First-principles data

Calculations on AsF<sub>4</sub>K (C2, #5) (+1.5% biaxial strain parallel to (001)) with GW (G₀W₀@r2SCAN) yield a calculated direct band gap of 8.593 eV.

Calculations on Br<sub>4</sub>S<sub>4</sub>TiZr (C2, #5) with HSE06+D3(BJ) yield a calculated direct band gap of 2.045 eV.

With rVV10, we obtain for C<sub>13</sub>H<sub>10</sub>N<sub>4</sub>O<sub>5</sub> (C2, #5) (at 0.5 gigapascals) a calculated direct band gap of 1.689 eV.

With rVV10, we obtain for C<sub>4</sub>H<sub>5</sub>N<sub>3</sub>O<sub>2</sub> (P1, #1) (at 2 gigapascals) a calculated direct band gap of 1.811 eV.

With M11, we obtain for As<sub>2</sub>Na<sub>4</sub>Sr (R-3m, #166) a calculated direct band gap of 4.962 eV.

With DFT-HSE06, we obtain for Li<sub>2</sub>RaS<sub>4</sub>Si(100) (I-42m, #121) (film thickness 9.9 Å) a calculated direct band gap of 3.613 eV.

With DFT (LDA), we obtain for Al<sub>2</sub>NP (Pmc2<sub>1</sub>, #26) (-3% biaxial strain parallel to (010)) a calculated direct band gap of 0.473 eV.

With HSE06+D3, we obtain for rhombohedral tungsten disulfide a calculated direct band gap of 2.401 eV. When it is measured, the smallest direct gap is 2.06 eV (3R, 77 K, A exciton transition energy, exciton binding not added).